Simulation summary

Ta2Ni2Rh [P4/mbm]
functional: r²SCAN
E_above_hull: 21 meV atom⁻¹
cohesive energy of the solid: 6.52 eV per atom
N(EF): 0.34 per eV per atom
γ_band: 3.95 mJ/(mol K²)
calculated density: 13.8 g/cm³
energy of formation including the spin-orbit interaction: -0.389 eV per atom

PdAg3Au3In5 [P3m1]
functional: PBEsol+DMFT
Sommerfeld constant: 11.92 mJ/(mol K²)

SiTe [Cmc21]
functional: r2SCAN+D4, harmonic
first phonon band gap edge ratio from r2SCAN (upper/lower, 1 when there is no gap): 1.06
r2SCAN zero-point vibrational energy: 38.9 meV atom⁻¹
vibrational entropy S_vib at 298 K (r2SCAN): 68.8 J/(mol K)

Sr2FeAsO6 [Fm-3m]
functional: r2SCAN+U
heat capacity Cv at 50 K: 29 J/(mol K)
heat capacity Cv at 100 K: 87 J/(mol K)
heat capacity Cv at 200 K: 162 J/(mol K)
heat capacity Cv at 298 K: 198 J/(mol K)
heat capacity Cv at 600 K: 234 J/(mol K)
heat capacity Cv at 1000 K: 244 J/(mol K)

AgHf4S8 [R-3m]
functional: r²SCAN
E_above_hull: 74 meV atom⁻¹
cohesive energy of the solid: 5.59 eV per atom
N(EF): 0.36 per eV per atom
γ_band: 11.2 mJ/(mol K²)
calculated density: 6.01 g/cm³
energy of formation including the spin-orbit interaction: -1.588 eV per atom

Zn3Al [P4/mmm]
functional: r²SCAN
E_above_hull: 36 meV atom⁻¹
cohesive energy of the solid: 1.97 eV per atom
N(EF): 0.31 per eV per atom
γ_band: 2.96 mJ/(mol K²)
calculated density: 6.24 g/cm³

Zr3Al [P63/mmc]
functional: r²SCAN
E_above_hull: 9 meV atom⁻¹
cohesive energy of the solid: 5.47 eV per atom
N(EF): 0.60 per eV per atom
γ_band: 5.68 mJ/(mol K²)
calculated density: 5.92 g/cm³
observed: Zr3Al (Pm-3m): density = 5.971 g/cm³ (X-ray density)

BaSn2 [P-3m1]
functional: r²SCAN
vib. entropy (50 K): 28.5 J/(mol K)
vib. entropy (100 K): 65.7 J/(mol K)
vib. entropy (200 K): 113.1 J/(mol K)
vib. entropy (298 K): 141.9 J/(mol K)
vib. entropy (600 K): 193.8 J/(mol K)
vib. entropy (1000 K): 231.9 J/(mol K)

AuGeSe3 [C2/m]
functional: r2SCAN+rVV10
E_above_hull: 80 meV atom⁻¹
cohesive energy of the solid: 3.33 eV per atom
N(EF): 0.39 per eV per atom
γ_band: 4.60 mJ/(mol K²)
calculated density: 6.66 g/cm³
energy of formation including the spin-orbit interaction: -0.133 eV per atom

a-Co65B35 (at.%)
functional: r²SCAN
remark: a learned potential made the glass
vibrational entropy (300 K): 2.59 k_B per atom
zero-point energy per atom: 59.2 meV atom⁻¹

Sc2ZrZn9 [R-3m]
functional: r²SCAN
E_above_hull: 34 meV atom⁻¹
cohesive energy of the solid: 2.56 eV per atom
N(EF): 0.53 per eV per atom
γ_band: 15.0 mJ/(mol K²)
calculated density: 6.68 g/cm³

KI2Br6 [C2/c]
functional: r2SCAN+rVV10
E_above_hull: 70 meV atom⁻¹
cohesive energy of the solid: 1.84 eV per atom
N(EF): 0.27 per eV per atom
γ_band: 5.76 mJ/(mol K²)
calculated density: 3.88 g/cm³
energy of formation including the spin-orbit interaction: -0.430 eV per atom